formula & space group & method & result \\
\hline
Ca2AuN & R3m & DFT-PBEsol & conventional cell volume (hexagonal axes, Z = 3) 233.7 Å³ \\
triclinic Lu$_6$PdCl$_{10}$ & P$\bar{1}$ & DFT-r2SCAN & conventional cell volume 462.2 Å³; number of atoms in the cell 17 \\
monoclinic Cs$_3$TiBr$_6$ & C2/c & r²SCAN+U+rVV10 & conventional cell volume 1624 Å³; number of formula units Z 4; volume per atom 40.61 Å³ \\
hexagonal BaHfAs$_2$ & P6$_3$/mmc & PET-OMat-S (machine-learned potential) & conventional cell volume (8 atoms) 214.5 Å³ \\
YMnAs2 & P4/nmm & DFT-PBE & conventional cell volume 148.7 Å³; number of formula units Z 2 \\
orthorhombic TiIr & Cmmm & rMS-RPBEl & conventional cell volume 118.7 Å³; number of formula units Z 4; volume per atom 14.83 Å³ \\
cubic Lu$_4$BiSb$_3$ & Pm$\bar{3}$m & DFT-r2SCAN & conventional cell volume 227.8 Å³; number of formula units Z 1; volume per atom 28.48 Å³ \\
TaNbBi2 & Pc & DFT-PBEsol & conventional cell volume 178.9 Å³; number of formula units Z 2 \\
orthorhombic LiMg$_{14}$MnO$_{16}$ & Pmmm & r²SCAN+U & conventional cell volume (32 atoms) 296.6 Å³ \\
tetragonal RbBiCu$_2$F$_8$ & I422 & r²SCAN+U & conventional cell volume (Z = 2) 359.0 Å³ \\
YSc2GaN4 & P1 & PET-MAD-S 1.6 (machine-learned potential) & conventional cell volume 94.78 Å³; number of formula units Z 1; volume per atom 11.85 Å³ \\
tetragonal BiSb$_3$O$_4$Br$_4$ & I4mm & SevenNet-l3i5+D3(BJ) (machine-learned potential) & conventional cell volume (Z = 2) 483.9 Å³ \\
hexagonal BaSr$_2$SbN & P6$_3$/mmc & DFT-r2SCAN & conventional cell volume (Z = 6) 887.4 Å³ \\
scheelite-type sodium bismuth tungstate & I$\bar{4}$ & DFT-PBEsol & conventional cell volume 315.1 Å³; number of formula units Z 2 \\
Fe2CoPd2Ni & Amm2 & DFT-PBE & conventional cell volume (Z = 2) 154.3 Å³ \\
monoclinic Sn$_2$GeO$_6$ & P2$_1$/c & DFT-r2SCAN & conventional cell volume 794.9 Å³; number of formula units Z 8; volume per atom 11.04 Å³ \\